formula	symmetry	case	theory	remark	result
I1 S4 U1	P-1	-	r2SCAN+rVV10	-	states at Fermi level with spin-orbit coupling 0.22 per eV per atom
Hf4SiC2Sb	P-6m2	-	r²SCAN	-	interband ε2 (0.5 eV) 59; interband ε2 (0.75 eV) 35; interband ε2 (1 eV) 25; interband ε2 (1.25 eV) 22; interband ε2 (1.5 eV) 21; interband ε2 (2 eV) 17
SrPdIn6	P4/mmm	-	r²SCAN	-	plasma frequency 5.45 eV; rms Fermi velocity 9.89 ×10⁵ m/s; resistivity times mean free path 17.0 ×10⁻¹⁶ Ω m²; lowest plasma frequency 4.21 eV; highest plasma frequency 5.97 eV; resistivity times mean free path along best axis 14.2 ×10⁻¹⁶ Ω m²
Sc$_{2}$Cu$_{2}$Ba$_{4}$O$_{9}$	Fmmm	-	r²SCAN	-	net magnetic moment 0.00 μB/atom
Co$_{2}$Nd$_{5}$O$_{12}$(10-1) surface	C2/m	-	r²SCAN	-	surface energy 1.26 J/m2
Ga$_{3}$Pt$_{4}$Sr$_{2}$P	P-4m2	-	r²SCAN	-	nearest neighbours (Pt–Ga) 2.48 Å; nearest neighbours (Pt–P) 2.48 Å; nearest neighbours (Sr–Ga) 3.28 Å
Ca3Si2P4	P21/c	(100) surface, ending in Ca (out of CaSi) over half a plane of P, Si, 2 Ca, Si (out of CaSi) and P, from the bulk band edges	HSE	-	surface electron affinity 0.47 eV
melt-quenched amorphous As$_{22}$Ga$_{18}$S$_{60}$	-	-	r2SCAN+rVV10	a learned potential made the glass	harmonic heat capacity (100 K) 0.278 J/(g K); harmonic heat capacity (150 K) 0.364 J/(g K); harmonic heat capacity (200 K) 0.415 J/(g K); harmonic heat capacity (250 K) 0.446 J/(g K); harmonic heat capacity (300 K) 0.465 J/(g K); harmonic heat capacity (400 K) 0.486 J/(g K)
KNa2In3I6	C2/m	-	r2SCAN+rVV10	-	mean Bader charge (K) 0.81 e; mean Bader charge (Na) 0.87 e; mean Bader charge (In) 0.64 e; mean Bader charge (I) -0.74 e
IrRuMnTi	F-43m	-	r²SCAN	-	states at the Fermi level 0.84 per eV per atom
hexagonal GaN	-	F–F defect pair (FN–FN)	r²SCAN	-	binding energy (positive if they attract) (F_N(+2) + F_N(+2) → F_N–F_N(+4)) -1.73 eV; binding energy (positive if they attract) (F_N(0) + F_N(+2) → F_N–F_N(+2)) 1.00 eV; binding energy (positive if they attract) (F_N(0) + F_N(0) → F_N–F_N(0)) 1.24 eV
Mg5Pd4In4	I4/m	-	r²SCAN	-	volume 19.3 Å³/atom
BiSr$_{4}$SbO	Cmcm	-	r2SCAN+rVV10 shifted to the HSE06 gap	-	refractive index at 589 nm (along a) 3.39; refractive index at 589 nm (along b) 3.21; refractive index at 589 nm (along c) 3.39
TaAgS$_{3}$	Cmcm	Ta vacancy (VTa), in the growth limit that most favours this defect	r2SCAN with HSE06 band edges	further charges may be stable	formation energy with Fermi level in mid gap 2.65 eV
Ga$_{3}$CuP$_{2}$Se$_{2}$	P-4m2	-	HSE06+SOC	-	undoped conductivity over relaxation time (900 K) 0.00048 ×10¹⁸ per Ω m s
AlNb$_{2}$Zr	P4/mmm	-	r²SCAN	-	colour CIELAB (L*) 81; colour CIELAB (a*) 1; colour CIELAB (b*) 0.00; colour CIELAB (C*) 1